Computed values

CuN3 (I41/amd) by r2SCAN+rVV10 → electron mass (in the ab plane) 0.81 m_e, electron mass (along c) 0.24 m_e
AgAsSeO6 (P312), calculated at 600 K by DFT-r2SCAN → frequency below which heat is carried (50%) 194 cm-1, frequency below which heat is carried (90%) 422 cm-1
Fm-3m PbS(100) on Fm-3m SrTe(100) by r2SCAN+rVV10 with HSE06 band edges → valence offset (film less substrate) 0.426 eV, conduction offset (film less substrate) -1.33 eV
C5H4O3 (P21/c) by r2SCAN+rVV10 → gap slope with pressure -117 meV/GPa, theoretical gap slope with log volume 1.62 eV, theoretical least direct gap slope with log volume 1.41 eV, hydrostatic bulk modulus 13.9 GPa
Sr2Pt4Ge3Si (P-4m2) by DFT-r2SCAN → plasma frequency 4.92 eV, rms Fermi velocity 6.68 ×10⁵ m/s, resistivity times mean free path 13.9 ×10⁻¹⁶ Ω m², lowest plasma frequency 2.76 eV, highest plasma frequency 5.70 eV, resistivity times mean free path along best axis 10.1 ×10⁻¹⁶ Ω m²
Cs4Pm3YS8 (cesium promethium yttrium sulfide) (R-3m) by r2SCAN+rVV10 shifted to the HSE06 gap → refractive index at 589 nm (across c) 2.32, refractive index at 589 nm (along c) 2.23
NaCuSb2 (sodium copper antimonide) (Pna21) by DFT-HSE06 → magnetic moment 0.00 μB per atom
intermetallic MgPd2Ag6 (C2/m) by DFT-r2SCAN → plasma frequency 6.92 eV, rms Fermi velocity 10.6 ×10⁵ m/s, resistivity times mean free path 11.4 ×10⁻¹⁶ Ω m², lowest plasma frequency 6.68 eV, highest plasma frequency 7.36 eV, resistivity times mean free path along best axis 10.1 ×10⁻¹⁶ Ω m²
Sc3Cu2Ga (P4/mmm) by DFT-r2SCAN → states at the Fermi level 0.62 per eV per atom
Mn2IrRu2PtAl2 (P-4m2) by PBEsol+SOC → theoretical band gap 0.00 eV
Rb6TeI2Br2 (C2/m) by r2SCAN+rVV10 → mean Bader charge (Rb) 0.81 e, mean Bader charge (Te) -1.49 e, mean Bader charge (I) -0.84 e, mean Bader charge (Br) -0.85 e
SrMg5In2 (Immm) by DFT-r2SCAN → permittivity at 633 nm (ε1) -11, permittivity at 633 nm (ε2) 29
CdAt2 (R-3m) by r2SCAN+rVV10 → energy above hull 0.0 meV/atom, density 7.61 g/cm³, formation energy with spin-orbit coupling -0.428 eV/atom
intermetallic Tm6Cu16Al7 (Fm-3m) by DFT-r2SCAN → electrons per atom (filled shells, Tm 5d) 2.3, band centre from the Fermi level (filled shells, Tm 5d) -2.22 eV, electrons per atom (filled shells, Cu 3d) 9.7, band centre from the Fermi level (filled shells, Cu 3d) -3.40 eV, electrons per atom (filled shells, Al 3p) 2.8, band centre from the Fermi level (filled shells, Al 3p) -3.05 eV
LuMgNO (P4/mmm) by DFT-HSE06 → theoretical smallest direct gap 2.093 eV
Cu2Zn2Ge (copper zinc germanide) (P-3m1) by MACE-MPA-0 (machine-learned potential) → bulk modulus 87 GPa